AgPdTeO6 (P-31c) by r2SCAN => unit-cell volume 220.3 Å³, number of formula units Z 2